DFT results

## Ta3Pd (Cmcm)
PET-OMat-S (machine-learned potential) results
remark: without LO-TO splitting
highest zone-center phonon frequency: 178 cm⁻¹

## Br5Cs2RbSr (Immm)
r2SCAN+rVV10 results
mean Bader basin volume (Cs): 40.0 Å³
mean Bader basin volume (Rb): 35.2 Å³
mean Bader basin volume (Sr): 18.2 Å³
mean Bader basin volume (Br): 46.4 Å³

## ilmenite lithium niobate
DFT (r2SCAN) results
density: 4.41 g/cm³
energy above competing phases: 31 meV/atom
cohesive energy: 6.07 eV/atom
experimental value: LiNbO3 (R3c): density 4.7 g/cm³ (single crystal, Li-deficient)

## C3NTi4 (Pm-3m)
DFT (r2SCAN) results
highest phonon frequency: 758 cm-1
mean phonon frequency: 438 cm-1
Debye temperature of the mean phonon frequency: 841 K
widest phonon gap: 23 cm-1
zero point energy: 81.5 meV/atom
isochoric specific heat at 298 K: 0.570 J/(g K)

## IrPtSi2Y(100) slab (P4/nmm), film thickness 8.2 Å
hybrid DFT (HSE06) results
remark: doubtful: it includes the strain energy of another functional's geometry
surface energy: 1.9 J/m²

## MgO8S2Sn (C2/m)
DFT (r2SCAN) results
nearest neighbours (S–O): 1.45 Å
nearest neighbours (Mg–O): 2.00 Å
nearest neighbours (Sn–O): 2.57 Å

## F6NbV (P-1)
r2SCAN+U results
hole mass (at 29° from the normal to the ac plane): 4.8 m_e
hole mass (at 7° from a): 5.4 m_e
hole mass (at 44° from c): 9.6 m_e

## B10CoLa2 (Pbam)
DFT (r2SCAN) results
elastic constant (C44): 136 GPa
elastic constant (C55): 134 GPa
elastic constant (C66): 202 GPa

## AgMnP2S6 (C2)
r2SCAN+rVV10 results
volume: 21 Å³ per atom

## Pd3Pt4Sb(100) slab (I4/mmm), film thickness 6.0 Å
DFT (PBEsol) results
density of states within about 0.2 eV of the Fermi level: 1.104 states/eV per atom

## MnPt4W (P4/mmm)
DFT (r2SCAN) results
states at Fermi level with spin-orbit coupling: 0.51 per eV per atom
cohesive energy with spin-orbit coupling: 5.64 eV/atom

## Hf20.4Si9.4Al7.9O43.6N18.7 glass
r2SCAN+rVV10 results
remark: a learned potential made the glass; this method failed its lab check; its conductivities tend to be low
Allen-Feldman thermal conductivity (100 K): 0.337 W/(m K)
Allen-Feldman thermal conductivity (150 K): 0.481 W/(m K)
Allen-Feldman thermal conductivity (200 K): 0.597 W/(m K)
Allen-Feldman thermal conductivity (250 K): 0.686 W/(m K)
Allen-Feldman thermal conductivity (400 K): 0.840 W/(m K)
Allen-Feldman thermal conductivity (500 K): 0.891 W/(m K)